DFT results

r2SCAN+U with independent particles and r2SCAN+U's gap, where absorption reaches 1 per μm predicts that Lu2CuO4 [I4/mmm] (remark: by direct transitions alone, 0.89 eV above the indirect gap) has a photon energy at α = 1 × 10⁴ cm⁻¹ of 1.98 eV.

r2SCAN+rVV10 with HSE06 band edges gives cubic cadmium telluride (110) grown on cubic boron arsenide (100), lattice match 2 a barrier height for holes going from CdTe to BAs of -0.402 eV and a barrier height for electrons going from BAs to CdTe of -0.865 eV.

r2SCAN gives Cr4 Hf1 W1 [F-43m] a nearest-neighbour Cr–Cr distance of 2.43 Å, a Hf–Cr nearest-neighbor distance of 2.86 Å and a W–Cr nearest-neighbor distance of 2.86 Å.

r2SCAN gives amorphous Ni63Al29Ta8 (remark: a learned potential made the glass; some cells are partly ordered) a mass density ρm of 8.17 g/cm^3.

r2SCAN predicts that the (10-11) surface of Be3N2 [P63/mmc] (ending in half a plane of N over 2 Be, from the bulk band edges) has a surface EA of 1.13 eV.

r2SCAN gives K3AuSn4 [Pmmn] (at 300 K) a lattice thermal conductivity of 0.61 W m⁻¹ K⁻¹, a kL (no isotope scattering) of 0.61 W m⁻¹ K⁻¹, a lattice thermal conductivity κL for 100 nm grains of 0.50 W m⁻¹ K⁻¹, a lattice heat diffusivity of 0.54 mm²/s, an isochoric heat capacity per unit volume of 1.12 MJ/(m³ K) and an anharmonic phonon line width in % of frequency (heat-capacity-weighted average) of 5.9.

When TiO (cubic, Fm-3m) is measured, the formation enthalpy is -519.7 kJ/mol, or -2.693 eV/atom (298 K). PBEsol predicts that titanium monoxide (TiO) [P-62m] has a formation energy per atom of -2.71 eV/atom.

HSE06 gives a substitutional fluorine impurity at the oxygen site in K2 O9 Si3 Zr1 [P63/m] (Wyckoff 12i, at 0.02 0.76 0.62 in direct coordinates) a (+/-) thermodynamic transition level above the valence band edge of 5.21 eV and a (+/-) thermodynamic transition level below the conduction band edge of 1.47 eV.

r2SCAN predicts that Ba2 Ga3 Si1 [P-6m2] has a Fermi-level density of states of 0.52 per eV per atom.

r2SCAN predicts that GdPd [Cmcm] has a reflectance at 450 nm of 42 %, a reflectance at 550 nm of 51 %, a reflectance at 633 nm of 50 % and a reflectance at 650 nm of 50 %.

r2SCAN predicts that Ga1 In2 Mg1 Sn2 [Ibam] has an unscreened Drude plasma energy of 5.26 eV, a smallest eigenvalue of the unscreened plasma frequency tensor of 3.95 eV, an energy of the lowest plasmon mode of 12.32 eV, a −ε1/ε2 at 633 nm of 0.82, an opaque-surface solar absorptance α_sol of 22 % and a VLT (10 nm film) of 12 %.

r2SCAN+rVV10 shifted to the HSE06 gap predicts that PuO2(SeO3) [P21/m] has an index of refraction at 589 nm along a principal axis tilted 38° from a of 2.02, a RI at 589 nm (36° from the c axis) of 2.07 and a n (E ∥ b, λ = 589 nm) of 2.08.

r2SCAN gives Ge1 Si3 V4 [R3] a volume per atom of 13.4 Å³ per atom.

HSE12 predicts that ZrCu4Mg [F-43m] has a volume per atom of 14.7 Å³ per atom.

r2SCAN gives barium gallate (BaGa2O4) [P63] a formation energy per atom of -2.45 eV/atom.

r2SCAN predicts that Pd2 Rh1 Sn1 [I-4m2] has a palladium 4d occupation number per atom of 9.4, a band center ε_4d − EF of occupied Pd states of -2.84 eV, a rhodium 4d occupation number per atom of 8.5, a band center ε_4d − EF of occupied Rh states of -2.20 eV, a tin 5s occupation number per atom of 1.3 and a band center ε_5s − EF of occupied Sn states of -8.25 eV.

r2SCAN predicts that B13 C2 Li1 [Imma] has a position of the strongest infrared absorption band of 1675 cm⁻¹, an infrared intensity IIR of the strongest IR-active phonon of 2543 km/mol, a total infrared intensity of 5714 km/mol and a highest polar longitudinal optical phonon frequency of 1720 cm⁻¹.

r2SCAN predicts that Co5 Ti1 Y4 [P4/mmm] has an avg. Im ε_inter for λ from 800 to 2500 nm of 13.

HSE06 predicts that As3 Ga1 In3 P1 [Cm] has a calculated band gap of 0.61 eV.

r2SCAN+rVV10 predicts that Au1 Eu1 Sb1 [P63/mmc] has a Vzz at the Eu nucleus of 0.84 ×10²¹ V/m², a europium electric field gradient (EFG) asymmetry parameter of 0.00, a Eu quadrupolar coupling magnitude of 18.4 MHz, a highest-frequency Eu NQR line of 5.51 MHz, a Vzz at the Sb nucleus of -24.1 ×10²¹ V/m² and an antimony electric field gradient (EFG) asymmetry parameter of 0.00.

r2SCAN+rVV10 predicts that a-Si57C43 (at.%, mass density 2.589 g cm⁻³) (remark: a learned potential made the glass) has an electronic dielectric constant of 10.6 and a static dielectric constant of 15.3.

r2SCAN predicts that As1 Cr1 Li1 O1 [Pmma] has a Cr quadrupolar coupling magnitude of 32.7 MHz, a highest-frequency Cr NQR line of 16.4 MHz, a Vzz at the As nucleus of -17.4 ×10²¹ V/m², an arsenic electric field gradient (EFG) asymmetry parameter of 0.94, an As quadrupolar coupling magnitude of 131 MHz and a highest-frequency As NQR line of 74.5 MHz.

AMSET (on r2SCAN's bands) predicts that yttrium oxysulfide (Y2O2S) [Immm] (wavelength: 266, thickness: 1000, diameter: 30, bias: 2, gap: HSE06, bands: semilocal) has an electron mobility in the photodiode of 28.3 cm²/Vs and a mobility μp of holes in the photodiode material of 5.2 cm²/Vs.

r2SCAN+rVV10 predicts that SnSb2O3Br2 [P21/m] has a Vzz at the Sn nucleus of -19.6 ×10²¹ V/m², a tin electric field gradient (EFG) asymmetry parameter of 0.43, a Vzz at the Sb nucleus of -39.3 ×10²¹ V/m², an antimony electric field gradient (EFG) asymmetry parameter of 0.33, a Sb quadrupolar coupling magnitude of 515 MHz and a highest-frequency Sb NQR line of 151 MHz.

r2SCAN predicts that CuNpF6 [P-1] has a conduction-band density-of-states effective mass of 6.0 m0, an effective density of states in the conduction band at 300 K of 3.7e+20 cm⁻³, a splitting between the lowest CB and the next like-spin CB of 1.01 eV, an energy separation to the opposite-spin conduction band minimum of 1.35 eV, a hole eff. mass of 6.4 m0 and a mdh* of 4.6 m0.

rVV10 gives Bi2 S1 Sb2 Se1 Te4 [P2/m] a frequency of the lowest Γ-point optical mode (negative values denote imaginary frequencies) of 37.61 cm⁻¹.

r2SCAN predicts that Mn1 Se3 Zn2 [Cc] has a mean atomic spin moment of manganese including its induced spin density of 4.94 μ_B.

r2SCAN predicts that Ag5 Ga4 Sr2 [Fmmm] has a Sr 4d partial density of states at the Fermi level per eV per Sr atom of 0.46, an Ag 4d partial density of states at the Fermi level per eV per Ag atom of 0.056, a Ga 4s partial density of states at the Fermi level per eV per Ga atom of 0.063 and a Ga 4p partial density of states at the Fermi level per eV per Ga atom of 0.51.

r2SCAN gives Ca3 Pd4 Sn4 [I-43m] a Ca 3d partial density of states at the Fermi level per eV per Ca atom of 0.42, a Pd 4d partial density of states at the Fermi level per eV per Pd atom of 0.32, a Sn 5s partial density of states at the Fermi level per eV per Sn atom of 0.039 and a Sn 5p partial density of states at the Fermi level per eV per Sn atom of 0.63.

r2SCAN+rVV10 with HSE06 band edges gives rhombohedral BiAlO3(11-20) grown on tetragonal Ga2AsP(112) [zincblende (110)] a barrier height for holes going from BiAlO3 to Ga2AsP of -2.36 eV.

r2SCAN predicts that Al14 Ge1 Ta2 Zn3 [P21/m] has a second-largest principal plasma energy ħω_p as a fraction of the largest of 0.99, an α_sol (flat surface) of 24 %, a luminous transmittance in daylight (10 nm film) of 9 %, a −ε1/ε2 at 633 nm of 0.57, an optical reflectance for 633 nm light of 75 % and a difference in %R between polarizations (λ = 633 nm) of 7 points.

HSE06 predicts that BaPo [Fm-3m] has a calculated direct gap Eg^dir of 2.59 eV and a bandgap calculated with spin–orbit coupling (SOC) of 1.31 eV.